DFT results

## trigonal Mo2S3Se (P-3m1, No. 164)
MACE-MPA-0+D3(BJ) (machine-learned potential) results
unit cell volume: 220.3 Å³
number of formula units Z: 2